| crystal | space group | method | V0 (MLIP-relaxed structure) [Å³ per atom] | E_f (MLIP energies, MLIP-relaxed geometries) [eV/atom] | MLIP energy above competing phases (MLIP-relaxed structures) [meV per atom] |
|---|---|---|---|---|---|
| Cu10Zr3Sb2 | P4/mmm | the learned potential PET-MAD, at its own relaxed structure and not DFT's | 15.44 | -0.148 | 143 |
| Li2CuTaSe4 | I222 | the learned potential PET-MAD, at its own relaxed structure and not DFT's | 24.72 | -0.952 | 33 |
| Ac3RuIr2Sn3 | P-62m | the learned potential PET-MAD, at its own relaxed structure and not DFT's | 24.47 | -0.629 | 27 |
| ZrNaKTe3 | P21/m | the learned potential PET-MAD, at its own relaxed structure and not DFT's | 37.17 | -1.155 | 45 |
| ZnIr5NiHf | P4/mmm | the learned potential PET-OMATPES, at its own relaxed structure and not DFT's | 14.22 | -0.449 | 66 |
| NbScTe2 | P4mm | the learned potential PET-MAD, at its own relaxed structure and not DFT's | 25.32 | -0.839 | 206 |